First-principles data

bismuth antimonate (BiSbO4) [P-1, no. 2], (010) facet
functional: DFT (r2SCAN)
surface energy: 0.81 J/m2

Na2Mn(CO3)2 [R-3, no. 148]
functional: r²SCAN+U
Curie Weiss temperature: -33 K

Ca2Pt4AgSi3 [P-4m2, no. 115]
functional: DFT (r2SCAN)
states at the Fermi level: 0.50 per eV per atom

SrCa8Ir2 [C2/m, no. 12]
functional: DFT (r2SCAN)
electrons per atom (filled shells, Ir 5d): 8.9
band centre from the Fermi level (filled shells, Ir 5d): -1.91 eV

Rb3(B12H12)I [R-3m]
functional: DFT (r2SCAN)
electron Frohlich coupling: 4.42
electron polaron binding: 61 meV
electron polaron mass: 1.3 m_e
mean longitudinal polar phonon: 13 meV

zinc metaphosphate (ZnP2O6) [Cc, no. 9]
functional: DFT (r2SCAN)
switching barrier upper bound: 119 meV/atom
polar well depth upper bound: 33.2 meV/atom
ideal switching field upper bound: 191 MV/cm
non-polar reference's energy above the crystal: 33.2 meV/atom

LaGaSi [Pmma, no. 51]
functional: DFT (r2SCAN)
plasma frequency: 2.97 eV
rms Fermi velocity: 5.71 ×10⁵ m/s
resistivity times mean free path: 34.1 ×10⁻¹⁶ Ω m²
lowest plasma frequency: 2.10 eV
highest plasma frequency: 3.70 eV
resistivity times mean free path along best axis: 23.4 ×10⁻¹⁶ Ω m²

non-crystalline In2O3-Ga2O3-ZnO-ZrO2 (molar ratio 36.5:22.2:31.7:9.5)
functional: r²SCAN+rVV10
remark: a learned potential made the glass
Cahill-Pohl minimum thermal conductivity at 300 K: 0.92 W/(m K)
Cahill-Pohl minimum thermal conductivity at high temperature: 1.0 W/(m K)
longitudinal speed of sound: 5.06 km/s
transverse speed of sound: 2.54 km/s